{"compound": "Fe2NiRh9", "space_group": "P4/mmm, No. 123", "method": "r2SCAN meta-GGA", "cell volume [Å³]": 160.3, "number of formula units Z": 1, "volume per atom [Å³]": 13.36}
{"compound": "Ce3Sn7", "space_group": "Cmmm, No. 65", "method": "r2SCAN meta-GGA", "unit cell volume [Å³]": 549.6, "number of atoms in the cell": 20}
{"compound": "beta-MoGe2", "space_group": "I4/mmm", "method": "r2SCAN meta-GGA", "unit cell volume [Å³]": 90.25, "number of formula units Z": 2}
{"compound": "InO4Ta", "space_group": "Cmcm, No. 63", "method": "r²SCAN+rVV10", "volume of the unit cell (Z = 4) [Å³]": 348.0, "volume per atom [Å³]": 14.50}
{"compound": "Sc4Sb2SiP", "space_group": "P-3m1", "method": "MACE-MPA-0 (machine-learned potential)", "unit cell volume [Å³]": 177.7, "number of formula units Z": 1}
{"compound": "Sr3SnSe", "space_group": "Pm-3m", "method": "r2SCAN meta-GGA", "unit cell volume (Z = 1) [Å³]": 194.8}
{"compound": "Gd2O3", "space_group": "P63/mmc", "method": "MACE-MPA-0+D3(BJ) (machine-learned potential)", "unit cell volume (10 atoms) [Å³]": 159.0}
{"compound": "Co2GaPtSc4", "space_group": "R-3m, No. 166", "method": "r2SCAN meta-GGA", "volume of the unit cell (hexagonal axes, Z = 3) [Å³]": 409.2}